| compound | space group | theory | remark | formation enthalpy [eV atom⁻¹] |
|---|---|---|---|---|
| monoclinic intermetallic MnPt3Ga2 | C2/m, no. 12 | r2SCAN | - | -0.64 |
| monoclinic calcium platinum chloride CaPtCl6 | C2/c, no. 15 | r2SCAN+rVV10 | - | -1.48 |
| orthorhombic Pb2Cd2SeTe3 | Pmm2, no. 25 | r2SCAN | - | -0.48 |
| tetragonal yttrium nickel phosphide Y2Ni3P4 | P-4m2, no. 115 | r2SCAN | - | -1.13 |
| tetragonal Sr4GeS5 | I4, no. 79 | r2SCAN+rVV10 | - | -2.00 |
| monoclinic Na4SiCN4 | C2/m, no. 12 | PBEsol | - | -0.29 |
| Hg2Cd2ZnSe5 | I-4m2 | r2SCAN+rVV10 | - | -0.54 |
| orthorhombic intermetallic LaAuIn | Imm2, no. 44 | r2SCAN | - | -0.85 |
| La2GeSe | P4/mmm | r2SCAN+rVV10 | - | -1.69 |
| hexagonal copper silicide Cu2Si | P-62m, no. 189 | HSE06 | - | 0.01 |
| Ga5AlAs2Sb4 | P3m1 | HSE06 | doubtful: it includes the strain energy of another functional's geometry | -0.29 |
| Sr2Ag2SeTeF2 | P4mm | rSCAN | doubtful: it includes the strain energy of another functional's geometry | -2.19 |